Computed values

Calculations on non-crystalline B4N (density 2.949 g/cm³) with r2SCAN+rVV10 (remark: a learned potential made the glass; the glass is under strong stress) yield an isotropic pressure of 15.0 GPa.